Simulation summary

Sr2Al3Si4 in Cmce, #64 | r²SCAN | energy above the convex hull: 156 meV per atom | E_coh: 3.88 eV/atom | DOS at E_F: 0.34 per eV per atom | Sommerfeld constant without mass enhancement: 7.29 mJ/(mol K²) | ρ_calc: 3.36 g/cm3
Ce2PmHoN4 in P2/m, #10 | r²SCAN | energy above the convex hull: 19 meV per atom | DOS at E_F: 0.48 per eV per atom | Sommerfeld constant without mass enhancement: 8.96 mJ/(mol K²) | ρ_calc: 8.47 g/cm3 | total magnetisation with the Pm and Ho 4f moments omitted: 0.00 μB per formula unit